orthorhombic TiGdO₃ | r2SCAN+rVV10 | K0: 199 GPa
SrMn2As2 in I4/mmm | r²SCAN | K0: 51 GPa
CaYP7O20 in C2/c | r²SCAN | K0: 43 GPa
Bi₃Ca₆O₂ in I4/mmm, no. 139 | r2SCAN+rVV10 | K0: 50 GPa
CuAu-I-type GaSb₀.₅As₀.₅ | r2SCAN+rVV10 | K0: 64 GPa
ScSiS3 in P-31m | rVV10 | K0: 35 GPa
Mn₂OsC₆N₆ in P3̄1m, no. 162 | r²SCAN | K0: 70 GPa
NbAlO₄ in P2/c, no. 13 | r²SCAN | K0: 221 GPa
SrCaP2 in P-62m | r2SCAN+rVV10 | K0: 54 GPa
Ga₇MgSr₂ in C222, no. 21 | PET-MAD-S 1.6 (machine-learned potential) | K0: 49 GPa
Ni4Cu4Ga in I4/mmm | r²SCAN | K0: 180 GPa
Ga₇S₁₀ in R32, no. 155 | r²SCAN | K0: 27 GPa
Mg4Rh2SnGe in P-6m2 | r²SCAN | K0: 93 GPa
Sn₂As₂Te₅ in P3̄m1, no. 164 | r2SCAN+rVV10 | K0: 40 GPa
SnAgRhMn in F4̄3m, no. 216 | r²SCAN | K0: 134 GPa
SnGaNb₄C₂ in P6̄m2, no. 187 | r²SCAN | K0: 178 GPa
BaCu2F8 in I-4 | r²SCAN | K0: 29 GPa
MnRbCl₃ in Pm3̄m, no. 221 | r2SCAN+U | K0: 35 GPa
MoAlNb₂ in P4/mmm, no. 123 | PBEsol | K0: 183 GPa
Mn₂PS₆ in P3̄1m, no. 162 | r2SCAN+rVV10 | K0: 44 GPa
Pb₅SnSeTe₅ in Pm, no. 6 | PET-OMat-S (machine-learned potential) | K0: 31 GPa
ordered Ga₀.₅Al₀.₅F₃ in Imma, no. 74 | r²SCAN | K0: 76 GPa
CuPt₂Mg₃Y₃ in P6̄2m, no. 189 | r²SCAN | K0: 81 GPa
Mo₄Fe₄MnMg₃O₁₆ in P2, no. 3 | r2SCAN+U | K0: 176 GPa